DFT results

crystal & symmetry & theory & remark & total magnetic moment [μB per formula unit] \\
\hline
FeTiSbO$_{6}$ & P4$_{2}$nm, #102 & r2SCAN+U & - & 0.00 \\
KGa$_{2}$Ge & P4/nmm, #129 & r2SCAN+rVV10 & - & 0.00 \\
Bi$_{3}$SeS$_{2}$I$_{3}$ & P31m, #157 & r2SCAN+D4 & - & 0.00 \\
K2Ag2SnSe4 & P2/c & r2SCAN+rVV10 & - & 0.00 \\
AlGeSe & R$\bar{3}$m, #166 & r2SCAN+D4 & - & 0.00 \\
strontium thiogallate & Ama2, #40 & DFT-r2SCAN & - & 0.00 \\
barium disilicate & C2/c, #15 & DFT-r2SCAN & - & 0.00 \\
Mg2RhGa & Fm-3m & DFT-r2SCAN & - & 0.00 \\
Fe$_{3}$IrPt$_{6}$ & P2$_{1}$/m, #11 & DFT-r2SCAN & - & 13.01 \\
MgCrO4 & Cmcm & r2SCAN+U & - & 0.00 \\
Ti$_{4}$Cd$_{3}$Hg & I4/mmm, #139 & PBEsol+SOC & another spin order may be lower & 3.48 \\
FeCo$_{3}$Al$_{2}$ & P$\bar{3}$m1, #164 & r2SCAN+rVV10 & - & 5.08 \\